DFT results

Sc6SiS5 (space group #12) was studied in r2SCAN meta-GGA, where its ε2^inter(3 eV) equals 6.4 and its ε2^inter(5 eV) equals 5.6.

Within r2SCAN meta-GGA, NiZn2In (space group #63) is found to have an ε2^inter(0.5 eV) of 59, an ε2^inter(0.75 eV) of 57, an ε2^inter(1 eV) of 33, an ε2^inter(1.25 eV) of 33, an ε2^inter(1.5 eV) of 32 and an ε2^inter(2 eV) of 25.

Within r2SCAN meta-GGA, LaMgIr (space group #62) is found to have an ε2^inter(3 eV) of 16 and an ε2^inter(5 eV) of 7.5.

TaGa2 (space group Cmcm) was studied in r2SCAN meta-GGA, where its ε2^inter(3 eV) equals 17 and its ε2^inter(5 eV) equals 18.

Within r2SCAN meta-GGA, TiTaSn4 (space group I4/mcm) is found to have an ε2^inter(3 eV) of 16 and an ε2^inter(5 eV) of 12.

Sc4InGeN2 (space group P-6m2) was studied in r2SCAN meta-GGA, where its ε2^inter(0.5 eV) equals 26, its ε2^inter(0.75 eV) equals 18, its ε2^inter(1 eV) equals 29, its ε2^inter(1.25 eV) equals 38, its ε2^inter(1.5 eV) equals 19 and its ε2^inter(2 eV) equals 12.

Within r2SCAN meta-GGA, MoRu6Al5 (space group #71) is found to have an ε2^inter(3 eV) of 23 and an ε2^inter(5 eV) of 8.5.

Within r2SCAN meta-GGA, NbWMo14 (space group #123) is found to have an ε2^inter(3 eV) of 24 and an ε2^inter(5 eV) of 21.

Mg2Ir2Ge (space group #71) was studied in r2SCAN meta-GGA, where its ε2^inter(0.5 eV) equals 40, its ε2^inter(0.75 eV) equals 19, its ε2^inter(1 eV) equals 13, its ε2^inter(1.25 eV) equals 13, its ε2^inter(1.5 eV) equals 17 and its ε2^inter(2 eV) equals 12.

Within r2SCAN meta-GGA, Mg2NiIrGe2 (space group #72) is found to have an ε2^inter(3 eV) of 8.2 and an ε2^inter(5 eV) of 8.5.

Cu2PtSi (space group #44) was studied in r2SCAN meta-GGA, where its ε2^inter(3 eV) equals 11 and its ε2^inter(5 eV) equals 7.3.

Within r2SCAN meta-GGA, MgZn2-type TmTc2 is found to have an ε2^inter(3 eV) of 18 and an ε2^inter(5 eV) of 8.2.

Ca2NiGe2 (space group #12) was studied in r2SCAN meta-GGA, where its ε2^inter(3 eV) equals 9.3 and its ε2^inter(5 eV) equals 6.4.

TiNiSn (titanium nickel tin) (space group #62) was studied in r2SCAN meta-GGA, where its ε2^inter(3 eV) equals 17 and its ε2^inter(5 eV) equals 8.9.

La5ZnSe4 (space group #87) was studied in r2SCAN+rVV10, where its ε2^inter(3 eV) equals 3.7 and its ε2^inter(5 eV) equals 6.2.

Ca2MgAl (space group #225) was studied in r2SCAN meta-GGA, where its ε2^inter(0.5 eV) equals 70, its ε2^inter(0.75 eV) equals 37, its ε2^inter(1 eV) equals 15, its ε2^inter(1.25 eV) equals 7.9, its ε2^inter(1.5 eV) equals 10 and its ε2^inter(2 eV) equals 20.